| Crystal | Symmetry | Case | Theory | Bulk modulus [GPa] |
|---|---|---|---|---|
| K2BaS12O12 | P2/c | - | r²SCAN | 15 |
| WRuB4 | P-6m2 | - | r²SCAN | 315 |
| CaAuZn2Sn | I4mm | - | HSE | 62 |
| KSr2V4Si2N11 | P4bm | - | r²SCAN | 100 |
| Ni6CuAu | P2/m | superlattice with 1/1 periodicity | MACE-MPA-0 (machine-learned potential) | 175 |
| La4RuIn12 | Im-3m | - | r²SCAN | 64 |
| Cr2B | I4/mcm | - | GGA-PBEsol | 315 |
| LiCu2F6 | P42/mnm | - | r²SCAN | 87 |
| BaRhAuP | P4/nmm | - | r²SCAN | 78 |
| Al3PAs2 | I-4m2 | - | GFN1-xTB (tight binding) | 68 |
| KEuW2O8 | C2/c | - | r²SCAN | 92 |
| LaRuAs2 | I4/mmm | - | r²SCAN | 98 |
| LaLu2In3 | P4/mmm | - | r²SCAN | 61 |
| Sc3RhPtGa3Ge | P-6 | - | r²SCAN | 122 |
| Ba2In2Ga | C2/m | - | r²SCAN | 30 |
| NbV2O6 | P1 | - | r2SCAN+U | 150 |